Calculated properties

compound, method, remark, barrier height Φ_Bn [eV], barrier height Φ_Bp [eV]
delafossite PtCoO2(0001)/orthorhombic InGaN2(010) [wurtzite (10-10)] contact, r²SCAN+rVV10 with HSE06 band edges, this method failed a lab check: a barrier's change between two metals on one substrate, 0.62, 0.98
Rh2Ge/diamond(001) Schottky junction, r²SCAN with HSE06 band edges, this method failed its lab check, 4.63, 0.67